tetragonal Pt3IrSi2 in P-4m2 by DFT (PBEsol) -> net magnetic moment 0.00 μB per formula unit
ScPS4 in C2/m by r2SCAN+D4 -> net magnetic moment 0.00 μB per formula unit
hexagonal CdPdCe in P-62m by DFT (r2SCAN) -> net magnetic moment 0.91 μB per formula unit
rhombohedral TlErTe2 in R-3m by DFT (PBEsol) (remark: other calculations of this phase find no net moment) -> net magnetic moment 2.71 μB per formula unit
LuScTe2 in P-3m1 by r2SCAN+rVV10 -> net magnetic moment 0.00 μB per formula unit
tetragonal AgFe in P4/mmm by DFT (PBEsol) -> net magnetic moment 2.88 μB per formula unit
rhombohedral HfIn7O12 in R-3 by DFT (r2SCAN) -> net magnetic moment 0.00 μB per formula unit
hexagonal Ni5Mn in P-62m by HLE17 -> net magnetic moment 6.49 μB per formula unit
tetragonal Au2AgCu in P4/mmm by DFT (r2SCAN) -> net magnetic moment 0.00 μB per formula unit
orthorhombic IrCo2Y2B6 in Cmmm by DFT (r2SCAN) -> net magnetic moment 0.00 μB per formula unit
orthorhombic InBaLiS3 in Cmcm by vdW-DF3-opt2 -> net magnetic moment 0.00 μB per formula unit
Ca2YMn3O8 in P4/mmm by PBE+U (remark: another spin order may be lower) -> net magnetic moment 12.00 μB per formula unit